ordered In₃.₇₅Ga₀.₂₅Sn (P4/mmm)
functional: r2SCAN
cohesive energy: 2.53 eV/atom
states at Fermi level: 0.38 per eV per atom
unenhanced Sommerfeld coefficient: 4.40 mJ/(mol K²)
density: 7.21 g/cm³
formation energy with spin-orbit coupling: 0.059 eV/atom

γ-MgH₂ (Pbcn), initial space group Pca2_1
functional: PBEsol
lowest optical phonon at the zone centre (negative if imaginary): 177.7 cm⁻¹
heat capacity at constant pressure at 300 K: 35.70 J/(mol K)
entropy at 298.15 K: 31.86 J/(mol K)
experiment: MgH2 (P42/mnm): heat capacity 8.443 cal/(mol K) (298 K), standard entropy 31.09 J/(mol K) (298.15 K)

MnIr₄ (C2/m), pressurized to 8 GPa
functional: PBEsol+DMFT
electronic heat capacity coefficient γ: 29.150 mJ/(mol K²)

Ni₂CoRu (101̄0) surface (R3̄m), 4.4 Å thick layer
functional: PBEsol+DMFT
electronic heat capacity coefficient γ: 73.80 mJ/(mol K²)

ScSi₂NbO₈ (I4̄m2)
functional: r2SCAN
lowest optical phonon at the zone centre (negative if imaginary): 137.7 cm⁻¹
mean linear thermal expansion coefficient at 300 K: 3.152 10⁻⁶/K
mean Grüneisen parameter at 300 K: 0.825
heat capacity at constant pressure at 300 K: 197.0 J/(mol K)
entropy at 298.15 K: 160.1 J/(mol K)

AlFe₂Ge (Fm3̄m)
functional: r2SCAN
energy above hull: 198 meV/atom
cohesive energy: 4.17 eV/atom
states at Fermi level: 0.56 per eV per atom
unenhanced Sommerfeld coefficient: 5.28 mJ/(mol K²)
density: 7.49 g/cm³

NiGe₂ (C2/m)
functional: PBEsol+DMFT
electronic heat capacity coefficient γ: 2.493 mJ/(mol K²)

Ce₂Tl₅F₁₂ (C2/m)
functional: r2SCAN+U
energy above hull: 26 meV/atom
states at Fermi level: 0.53 per eV per atom
unenhanced Sommerfeld coefficient: 23.6 mJ/(mol K²)
density: 6.75 g/cm³
states at Fermi level with spin-orbit coupling: 0.53 per eV per atom

RhCoLa₂Si₄ (Amm2)
functional: r2SCAN
energy above hull: 21 meV/atom
cohesive energy: 5.43 eV/atom
states at Fermi level: 0.49 per eV per atom
unenhanced Sommerfeld coefficient: 9.28 mJ/(mol K²)
density: 6.16 g/cm³

ZrPtSn (F-43m)
functional: PBEsol
lowest optical phonon at the zone centre (negative if imaginary): 168.3 cm⁻¹
mean linear thermal expansion coefficient at 300 K: 6.954 10⁻⁶/K
mean Grüneisen parameter at 300 K: 1.666
heat capacity at constant pressure at 300 K: 72.06 J/(mol K)
entropy at 298.15 K: 105.06 J/(mol K)

BiSrO₃ (R3̄)
functional: r2SCAN
energy above hull: 93 meV/atom
cohesive energy: 4.42 eV/atom
states at Fermi level: 0.07 per eV per atom
unenhanced Sommerfeld coefficient: 0.85 mJ/(mol K²)
density: 6.88 g/cm³
formation energy with spin-orbit coupling: -1.805 eV/atom

SnAuCu₂Se₄ (I4̄2m)
functional: r2SCAN
energy above hull: 55 meV/atom
cohesive energy: 3.32 eV/atom
states at Fermi level: 0.51 per eV per atom
unenhanced Sommerfeld coefficient: 9.52 mJ/(mol K²)
density: 6.64 g/cm³
formation energy with spin-orbit coupling: -0.246 eV/atom

SnSrLa₂O₆ (R3̄)
functional: PBEsol
lowest optical phonon at the zone centre (negative if imaginary): 114.8 cm⁻¹
mean electronic relative permittivity: 4.334
mean linear thermal expansion coefficient at 300 K: 2.964 10⁻⁶/K
mean Grüneisen parameter at 300 K: 0.361
heat capacity at constant pressure at 300 K: 209.6 J/(mol K)
entropy at 298.15 K: 246.1 J/(mol K)

PtLa₈As₃Te₄ (R3̄m)
functional: r2SCAN+rVV10
energy above hull: 28 meV/atom
cohesive energy: 5.48 eV/atom
states at Fermi level: 0.39 per eV per atom
unenhanced Sommerfeld coefficient: 14.7 mJ/(mol K²)
density: 6.73 g/cm³
formation energy with spin-orbit coupling: -1.783 eV/atom

SrCa7Mn6Ti2O22 (P1)
functional: r2SCAN+U
energy above hull: 82 meV/atom
states at Fermi level: 0.04 per eV per atom
unenhanced Sommerfeld coefficient: 3.8 mJ/(mol K²)
density: 4.35 g/cm³

AlIrTi (P6̄2m)
functional: r2SCAN
energy above hull: 17 meV/atom
cohesive energy: 6.08 eV/atom
states at Fermi level: 0.18 per eV per atom
unenhanced Sommerfeld coefficient: 1.29 mJ/(mol K²)
density: 9.80 g/cm³
formation energy with spin-orbit coupling: -0.944 eV/atom

RhNi2Mg3 (P4/mmm)
functional: PBEsol+DMFT
electronic heat capacity coefficient γ: 6.582 mJ/(mol K²)

LiGeBO4 (I-4)
functional: r2SCAN
isochoric heat capacity (50 K): 9.1 J/(mol K)
isochoric heat capacity (100 K): 31.5 J/(mol K)
isochoric heat capacity (200 K): 74.9 J/(mol K)
isochoric heat capacity (298 K): 105.7 J/(mol K)
isochoric heat capacity (600 K): 149.1 J/(mol K)
isochoric heat capacity (1000 K): 164.5 J/(mol K)

Fe2Rh4ZnGa (P4/mmm)
functional: r2SCAN
energy above hull: 0.0 meV/atom
cohesive energy: 4.94 eV/atom
states at Fermi level: 0.10 per eV per atom
unenhanced Sommerfeld coefficient: 1.92 mJ/(mol K²)
density: 10.27 g/cm³

TiSe (P6₃/mmc)
functional: PBEsol+DMFT
electronic heat capacity coefficient γ: 3.720 mJ/(mol K²)

Ag2SiSeS2 (Cmc21), element: Ag
functional: a learned potential, harmonic, at constant volume, without any electrons' part, on a structure that the potential relaxed and DFT didn't
harmonic heat capacity at 298 K by a learned potential: 133.8 J/(mol K)

WAl₆La₄Sr₄SiO₂₄ (R3)
functional: r2SCAN, harmonic
ratio of the lowest phonon gap's upper edge to its lower (1 if there is no gap) by r2SCAN: 1.01
zero-point energy by r2SCAN: 69.3 meV per atom
vibrational entropy at 298 K by r2SCAN: 732 J/(mol K)

Ni₂Ti₅Ge (I4/mcm)
functional: r2SCAN
energy above hull: 69 meV/atom
cohesive energy: 4.96 eV/atom
states at Fermi level: 0.95 per eV per atom
unenhanced Sommerfeld coefficient: 17.84 mJ/(mol K²)
density: 5.91 g/cm³

Nb₂Y₂CSi₂ (C2/m)
functional: PBEsol+DMFT
electronic heat capacity coefficient γ: 13.006 mJ/(mol K²)

IrCrSc₂O₈ (Cmmm)
functional: r2SCAN
energy above hull: 123 meV/atom
cohesive energy: 5.76 eV/atom
states at Fermi level: 0.06 per eV per atom
unenhanced Sommerfeld coefficient: 1.8 mJ/(mol K²)
density: 5.78 g/cm³
formation energy with spin-orbit coupling: -2.323 eV/atom

Co4Ni3Pt (Pmma)
functional: r2SCAN
energy above hull: 27 meV/atom
cohesive energy: 4.86 eV/atom
states at Fermi level: 0.63 per eV per atom
unenhanced Sommerfeld coefficient: 11.76 mJ/(mol K²)
density: 11.08 g/cm³
formation energy with spin-orbit coupling: -0.042 eV/atom

Ni₉Fe₂Cr (P4/mmm)
functional: r2SCAN
energy above hull: 11 meV/atom
cohesive energy: 4.64 eV/atom
states at Fermi level: 0.79 per eV per atom
unenhanced Sommerfeld coefficient: 22.3 mJ/(mol K²)
density: 8.75 g/cm³

Sc3Se2S2 (C2/m)
functional: r2SCAN+rVV10, harmonic
ratio of the lowest phonon gap's upper edge to its lower (1 if there is no gap) by r2SCAN: 1.04
zero-point energy by r2SCAN: 37.5 meV per atom
vibrational entropy at 298 K by r2SCAN: 201.6 J/(mol K)

AgPtPdIrO₆ (R3)
functional: PBEsol+DMFT
electronic heat capacity coefficient γ: 19.85 mJ/(mol K²)

delta-TaN (Fm3̄m)
functional: r2SCAN
energy above hull: 397 meV/atom
cohesive energy: 7.33 eV/atom
states at Fermi level: 0.37 per eV per atom
unenhanced Sommerfeld coefficient: 1.72 mJ/(mol K²)
density: 15.24 g/cm³
formation energy with spin-orbit coupling: -0.951 eV/atom
experiment: density 15.6 g/cm³ (δ, fcc); TaN (hexagonal, P-62m): cohesive energy 7.8 eV per atom (atomization enthalpy at 298 K, thermochemical cycle); TaN (phase not stated): formation enthalpy -252.4 kJ/mol (298 K)

Mo₂BaTeO₉ (P2₁)
functional: r2SCAN
vibrational entropy (50 K): 32 J/(mol K)
vibrational entropy (100 K): 94 J/(mol K)
vibrational entropy (200 K): 204 J/(mol K)
vibrational entropy (298 K): 292 J/(mol K)
vibrational entropy (600 K): 484 J/(mol K)
vibrational entropy (1000 K): 640 J/(mol K)

Al₄Mn₅Ti (P4/mmm)
functional: r2SCAN
energy above hull: 53 meV/atom
cohesive energy: 3.79 eV/atom
states at Fermi level: 0.51 per eV per atom
unenhanced Sommerfeld coefficient: 12.0 mJ/(mol K²)
density: 5.06 g/cm³